First-principles data

1. Pd9Te8 [Fm-3m]: r²SCAN magnetic moment 0.00 μB/formula unit
2. TiCa$_{16}$Ge$_{15}$O$_{48}$ [P$\bar{1}$]: r²SCANh total magnetic moment 0.00 μB/formula unit
3. Mg$_{3}$Tm [Fm$\bar{3}$m]: r²SCAN (remark: 4f moments left out) total magnetic moment 0.00 μB per formula unit
4. L21 GaCu$_{2}$Sc: r²SCAN total magnetic moment 0.00 μB/formula unit
5. chalcopyrite cadmium germanium arsenide: r²SCAN+rVV10 magnetic moment 0.00 μB per formula unit
6. Pt$_{2}$FeTi [Fmmm]: HSE06 (remark: another spin order may be lower) magnetic moment 3.26 μB per formula unit
7. Sr2ScSbO6 [P21/c]: HSE06 net moment 0.00 μB/formula unit
8. MoSc$_{2}$O$_{6}$ [P4$_{2}$/mnm]: r²SCAN net magnetic moment 0.00 μB/formula unit
9. GaMn$_{2}$La$_{2}$Ge$_{3}$ [I$\bar{4}$m2]: r²SCAN magnetic moment per formula unit 0.00 μB
10. Y$_{3}$Gd$_{2}$CaKO$_{5}$Cl$_{6}$ [Cm]: HSE06 total magnetic moment per formula unit 0.00 μB
11. BiMg$_{2}$Rb$_{2}$Sb [P4mm]: rev-vdW-DF2 magnetic moment per formula unit 0.00 μB
12. Mn$_{2}$TaHf [P4/mmm]: r²SCAN net moment per formula unit 0.51 μB
13. CoAgAl2 [P4/mmm]: PBE (remark: not the ground state) magnetic moment 0.62 μB/formula unit
14. half-Heusler BiNiHo: PBEsol (remark: other calculations of this phase find no net moment) net magnetic moment 3.82 μB/formula unit
15. Cd(OH)Cl [P63mc]: r²SCAN+rVV10 total magnetic moment 0.00 μB per formula unit
16. Sn$_{3}$AlBa [C2/m]: r²SCAN total magnetic moment 0.00 μB/formula unit